crystal, symmetry, system, theory, median speed (heat carriers along the worst direction) [km/s], median lifetime (heat carriers along the worst direction) [ps]
Pt₂SnSe₆, C2/m, calculated at 300 K, r²SCAN+rVV10, 0.98, 89